We ran PBEsol on antifluorite lithium selenide and found that its K<sub>0</sub> is 35 GPa.
When monoclinic NiFeP<sub>4</sub> (space group P2<sub>1</sub>) is calculated with r²SCAN, the total magnetic moment per atom is 0.00 μ_B/atom.